Calculated properties

- BiScO3 [I4/mcm]: MACE-MPA-0 (machine-learned potential) unit cell volume (Z = 4) 268.3 Å³
- In2AlPAs2 [I-4m2]: GGA-PBE unit cell volume 316.5 Å³, number of formula units Z 2, volume per atom 26.38 Å³
- Mn3Si [Pm-3n]: LAK (remark: doubtful) unit cell volume 121.9 Å³, number of formula units Z 2
- Hf2TiIn [P4/mmm]: r²SCAN unit cell volume (Z = 1) 82.24 Å³
- D023 HfAl3: revTPSS unit cell volume (16 atoms) 268.3 Å³, volume per atom 16.77 Å³
- MnFeAs [P-62m]: GGA-PBE unit cell volume 117.8 Å³, number of formula units Z 3
- Au3AgSn3 [Cm]: GGA-PBEsol unit cell volume 302.1 Å³, number of atoms in the cell 14, volume per atom 21.58 Å³
- cubic Laves phase NbCr2: BEEF-vdW unit cell volume (Z = 8) 336.7 Å³